Calculated properties

Crystal	Space group	Theory	Remark	Result
W$_2$RhC	P6$_3$/mmc	LDA	-	cell volume V 100.7 Å³; number of formula units Z 2; volume per atom 12.58 Å³
W$_5$Ir$_4$Ni	P4/mmm	r2SCAN	-	cell volume V 145.4 Å³; number of atoms in the cell 10
Ce$_3$SiN$_5$	I4/mcm	r2SCAN	-	cell volume V 478.4 Å³; number of atoms in the cell 36
Al$_8$N$_5$P$_3$	P3m1	PBE+D3(BJ)	-	cell volume V (Z = 1) 254.6 Å³
SrO$_2$ (strontium dioxide)	I4/mmm	LDA	-	cell volume V 78.20 Å³; number of atoms in the cell 6; volume per atom 13.03 Å³
V$_2$NbMoO$_8$	Cmmm	PET-OMat-S (machine-learned potential)	doubtful: it relaxed to a cell whose proportions differ from the given one's by over 8%	cell volume V (Z = 2) 272.4 Å³; volume per atom 11.35 Å³
K$_2$Cd$_2$PoO$_6$	C2/m	r2SCAN	-	cell volume V (Z = 2) 361.2 Å³
ordered In$_{0.5}$Ga$_{0.5}$As	Cmmm	PBEsol	-	cell volume V 322.0 Å³; number of atoms in the cell 16